DFT results

LaPd4In2Al in No. 166 by r²SCAN => incompressibility 102 GPa
Sr6AlSb2 in No. 189 by r2SCAN+rVV10 => incompressibility 29 GPa
AgB2S4O16 in P-1 by r²SCAN => incompressibility 25 GPa
TiWFe4Al2 in I41/amd by r²SCAN => incompressibility 237 GPa
Ni2SiP in No. 61 by r²SCAN => incompressibility 174 GPa
CdSiAsP in Cc by r²SCAN => incompressibility 75 GPa
TaRuRhCu in No. 47 by PBEsol => incompressibility 261 GPa
AgAuS in P21/m by r2SCAN+rVV10 => incompressibility 42 GPa
CaZn2Al2 in No. 129 by PET-OMat-S (machine-learned potential) => incompressibility 57 GPa
GeSi2C2Sn in No. 119 by HSE06 => incompressibility 135 GPa
AgCuS (silver copper sulfide) in No. 63 by r2SCAN+rVV10 => incompressibility 54 GPa
Hf2Co2Ga in Immm by r²SCAN => incompressibility 156 GPa
Sr3Cu2IrO9 in No. 164 by r²SCAN => incompressibility 151 GPa
MgZn4SeTe4 in No. 160 by PET-OMat-S+D3(BJ) (machine-learned potential) => incompressibility 47 GPa
Tb2Co2Ni15 in No. 166 by r²SCAN => incompressibility 174 GPa
Sc3Ir4Zn in P4/mmm by r²SCAN => incompressibility 190 GPa
CoMnN2 in No. 166 by r²SCAN => incompressibility 257 GPa
CaV2O5 in Pmmn by r2SCAN+U => incompressibility 80 GPa
K2Pb2Se3 in No. 12 by PET-OMat-S (machine-learned potential) => incompressibility 16 GPa
Ba3LaSe4 in Cmmm by r2SCAN+rVV10 => incompressibility 48 GPa
Hf2Ge in No. 140 by r²SCAN => incompressibility 142 GPa
CsRuO3 in No. 14 by PBEsol (remark: not the ground state) => incompressibility 23 GPa
Hf2Si in Pnma by r²SCAN => incompressibility 138 GPa
In2BiSe in No. 166 by LDA => incompressibility 59 GPa
LaFe in R-3m by PBEsol => incompressibility 29 GPa
GaAl5 in No. 65 by r²SCAN => incompressibility 87 GPa
CsPrRu4SiAs3 in No. 99 by r²SCAN => incompressibility 71 GPa
BaNbSbO6 in No. 163 by r²SCAN => incompressibility 92 GPa
Ca3Al2Sn2 in Immm by r²SCAN => incompressibility 44 GPa
RhCo in No. 10 by PET-OMat-S (machine-learned potential) => incompressibility 103 GPa
C3H5N9O3 in No. 4 by r2SCAN+rVV10 => incompressibility 21 GPa
MnRuO3 in No. 148 by r2SCAN+U => incompressibility 157 GPa